First-principles data

Al4Ta3C6 [R-3m, no. 166] was studied in DFT-PBE, where its unit-cell volume (hexagonal axes, Z = 3) equals 442.0 Å³. Within DFT-PBE, NbMoAs4 [Cm] is found to have a cell volume V of 213.7 Å³ and a number of formula units Z of 2. Cu6Ge [R-3m, no. 166] was studied in DFT-r2SCAN, where its unit cell volume (hexagonal axes, Z = 3) equals 252.4 Å³. Within DFT-r2SCAN, HfTiN2 [C2/m] is found to have a unit cell volume of 170.7 Å³ and a number of formula units Z of 4. Ni2CuSn [Fm-3m, no. 225] was studied in DFT-PBE, where its conventional cell volume (16 atoms) equals 215.0 Å³ and its volume per atom equals 13.44 Å³. Mn6Co5Ge [Cmmm, no. 65] was studied in DFT-r2SCAN, where its cell volume (Z = 2) equals 290.9 Å³. Within r²SCAN+SOC, Cu4ZrTe4 [I-42m, no. 121] is found to have a volume of the conventional unit cell of 447.2 Å³ and a number of atoms in the cell of 18. Within DFT-PBEsol, ThBeB3 [P4/mbm] is found to have a unit cell volume of 234.8 Å³, a number of formula units Z of 4 and a volume per atom of 11.74 Å³. Na2Fe3F8 [R3m, no. 160] was studied in DFT-PBE, where its unit-cell volume (hexagonal axes) equals 513.6 Å³, its number of formula units Z equals 3 and its volume per atom equals 13.17 Å³. Within MACE-MPA-0 (machine-learned potential), KLaZr2O6 [Amm2, no. 38] is found to have a unit cell volume of 294.9 Å³, a number of atoms in the cell of 20 and a volume per atom of 14.74 Å³. Within r²SCAN+U, Ni3MoO6 [R3, no. 146] is found to have a cell volume V (hexagonal axes, Z = 3) of 307.5 Å³. Mg3Cu2Hg2P4 [P-3m1, no. 164] was studied in DFT-r2SCAN, where its volume of the conventional unit cell equals 194.6 Å³, its number of formula units Z equals 1 and its volume per atom equals 17.69 Å³. Cs2NaAlSb2 [Ibam, no. 72] was studied in r²SCAN+rVV10, where its volume of the conventional unit cell equals 874.6 Å³ and its number of atoms in the cell equals 24. tiemannite (mercury selenide) was studied in DFT-PBEsol, where its volume of the conventional unit cell (Z = 4) equals 232.2 Å³. Within DFT-r2SCAN, Hf6NbBi2 [P-62m] is found to have a unit-cell volume of 203.3 Å³, a number of formula units Z of 1 and a volume per atom of 22.59 Å³. Within PET-OMAD-S (machine-learned potential), HfV2Ga4 [I4/mmm, no. 139] is found to have a cell volume V (14 atoms) of 208.4 Å³. Zr2VCo2Cu [P2_1/m, no. 11] was studied in r²SCAN+rVV10, where its volume of the unit cell (Z = 2) equals 172.7 Å³. RbNb3O2N4 [C2/m, no. 12] was studied in r²SCAN+rVV10, where its volume of the unit cell (Z = 4) equals 606.4 Å³. Sc2In3GaN6 [Cm] was studied in PET-MAD-S 1.6 (machine-learned potential), where its cell volume (Z = 2) equals 279.0 Å³ and its volume per atom equals 11.63 Å³. Y2Zn2AsSbO2 [P4mm, no. 99] was studied in PET-MAD-S 1.6 (machine-learned potential), where its unit cell volume (8 atoms) equals 147.0 Å³. TlBe2PuF8 [R-3, no. 148] was studied in DFT-r2SCAN, where its unit-cell volume (hexagonal axes, Z = 3) equals 539.6 Å³ and its volume per atom equals 14.99 Å³. body-centered cubic argon was studied in r²SCAN+D3(BJ), where its volume of the conventional unit cell equals 76.17 Å³ and its number of atoms in the cell equals 2. Within DFT-r2SCAN, sodium bismuth sulfide (NaBiS2) [Ccc2, no. 37] is found to have a cell volume V of 766.1 Å³ and a number of formula units Z of 8. Within r²SCAN-L, In2Al2N3Sb [Pm, no. 6] is found to have a cell volume of 133.8 Å³ and a number of formula units Z of 1.